{"compound": "Cs2TlVF6", "space_group": "Fm-3m", "method": "GGA-PBE", "unit cell volume (40 atoms) [Å³]": 828.0}
{"compound": "hexagonal Ti3C2S", "space_group": "P63/mmc", "method": "r²SCAN", "volume of the conventional unit cell (Z = 2) [Å³]": 140.2}
{"compound": "rhombohedral Ag4AlO2", "space_group": "R-3m", "method": "r²SCAN", "unit cell volume (hexagonal axes) [Å³]": 287.1, "number of atoms in the cell": 21, "volume per atom [Å³]": 13.67}
{"compound": "tetragonal CZTSe", "space_group": "P4mm", "method": "rev-vdW-DF2", "conventional cell volume (Z = 1) [Å³]": 187.4}
{"compound": "tetragonal Mg2Ir5AlB2", "space_group": "P4/mbm", "method": "r²SCAN", "conventional cell volume [Å³]": 257.2, "number of formula units Z": 2}
{"compound": "trigonal ditungsten carbide", "space_group": "P-31m", "method": "r²SCAN", "unit-cell volume [Å³]": 112.2, "number of atoms in the cell": 9, "volume per atom [Å³]": 12.47}
{"compound": "orthorhombic Na2CdI4", "space_group": "Cmmm", "method": "PBEsol+D3(BJ)", "volume of the unit cell (14 atoms) [Å³]": 459.0}
{"compound": "tetragonal ordered Ba0.5Ca0.5Te", "space_group": "P4/mmm", "method": "PET-OMat-S (machine-learned potential)", "cell volume [Å³]": 157.2, "number of atoms in the cell": 4}